Computed values

r²SCAN with HSE06 band edges predicts that a calcium vacancy defect in B2 C2 Ca1 (I4/mcm, No. 140) has a transition level above valence band (0/-1) of 0.02 eV, a transition level below conduction band (0/-1) of 0.97 eV, a transition level above valence band (-1/-2) of 0.08 eV and a transition level below conduction band (-1/-2) of 0.91 eV.
DFT-r2SCAN predicts that Ga3 Nb1 O14 Si2 Sr3 (P321, No. 150) (remark: signs depend on the cell's orientation) has a second-harmonic coefficient (d11) of -0.91 pm/V.